DFT results

We ran r2SCAN meta-GGA on ZnAuTa (F-43m) and found that its Bader charge on Au is -1.77 e.